Ca2PtZn3Ga4 (P-4m2) by DFT-r2SCAN -> Drude plasma energy ħΩ_p 5.88 eV, Fermi velocity vF (rms) 8.02 ×10⁵ m/s, bulk resistivity × electron mean free path 11.8 ×10⁻¹⁶ Ω m², lowest plasma frequency ωp 4.64 eV, ωp,max 6.41 eV, electrical resistivity times electron mean free path (ρ·λ) for transport along the best axis 9.94 ×10⁻¹⁶ Ω m²
Nb₂Co (I4/mcm, #140) by DFT-r2SCAN -> Drude plasma energy ħΩ_p 3.73 eV, Fermi velocity vF (rms) 3.21 ×10⁵ m/s, bulk resistivity × electron mean free path 12.6 ×10⁻¹⁶ Ω m², lowest plasma frequency ωp 3.71 eV, ωp,max 3.74 eV, electrical resistivity times electron mean free path (ρ·λ) for transport along the best axis 11.6 ×10⁻¹⁶ Ω m²
Y₄Co₃Zn (Pmm2, #25) by DFT-r2SCAN -> Drude plasma energy ħΩ_p 2.07 eV, Fermi velocity vF (rms) 2.52 ×10⁵ m/s, bulk resistivity × electron mean free path 32.5 ×10⁻¹⁶ Ω m², lowest plasma frequency ωp 0.74 eV, ωp,max 2.72 eV, electrical resistivity times electron mean free path (ρ·λ) for transport along the best axis 20.2 ×10⁻¹⁶ Ω m²
Ba₂Zn₃Sn (Fmmm, #69) by DFT-r2SCAN -> Drude plasma energy ħΩ_p 2.37 eV, Fermi velocity vF (rms) 3.80 ×10⁵ m/s, bulk resistivity × electron mean free path 40.6 ×10⁻¹⁶ Ω m², lowest plasma frequency ωp 1.68 eV, ωp,max 2.68 eV, electrical resistivity times electron mean free path (ρ·λ) for transport along the best axis 33.1 ×10⁻¹⁶ Ω m²
cubic Co₂NbSn by DFT-r2SCAN -> Drude plasma energy ħΩ_p 3.26 eV, Fermi velocity vF (rms) 4.18 ×10⁵ m/s, bulk resistivity × electron mean free path 20.3 ×10⁻¹⁶ Ω m², spin polarization of the current 96 %
1T-VSeS (P3m1, #156) by r2SCAN+rVV10 -> Drude plasma energy ħΩ_p 1.41 eV, Fermi velocity vF (rms) 2.21 ×10⁵ m/s, bulk resistivity × electron mean free path 83.5 ×10⁻¹⁶ Ω m², lowest plasma frequency ωp 0.38 eV, ωp,max 1.70 eV, electrical resistivity times electron mean free path (ρ·λ) for transport along the best axis 59.4 ×10⁻¹⁶ Ω m²
BaMg₂Ga₃ (Cmcm, #63) by DFT-r2SCAN -> Drude plasma energy ħΩ_p 3.24 eV, Fermi velocity vF (rms) 5.07 ×10⁵ m/s, bulk resistivity × electron mean free path 26.2 ×10⁻¹⁶ Ω m², lowest plasma frequency ωp 2.65 eV, ωp,max 3.90 eV, electrical resistivity times electron mean free path (ρ·λ) for transport along the best axis 19.8 ×10⁻¹⁶ Ω m²
Cu₃Zn (P6₃/mmc, #194) by DFT-r2SCAN -> Drude plasma energy ħΩ_p 8.37 eV, Fermi velocity vF (rms) 11.0 ×10⁵ m/s, bulk resistivity × electron mean free path 7.99 ×10⁻¹⁶ Ω m², lowest plasma frequency ωp 7.83 eV, ωp,max 9.36 eV, electrical resistivity times electron mean free path (ρ·λ) for transport along the best axis 6.53 ×10⁻¹⁶ Ω m²